| formula | space group | measured | functional | energy of formation [eV per atom] |
|---|---|---|---|---|
| Rb₃LiI₄ | Pm3̄m, No. 221 | - | PET-OMAD-S (machine-learned potential) | -1.45 |
| Ba₄TeS₃ | Pm3̄m, No. 221 | - | PET-OMAD-S (machine-learned potential) | -1.95 |
| Ag₄TeS₇ | R3, No. 146 | - | PBEsol | -0.04 |
| SeO₂ | P6₃/m, No. 176 | SeO2 (P42/mbc): formation enthalpy = -226 kJ/mol | r²SCAN+rVV10 | -0.71 |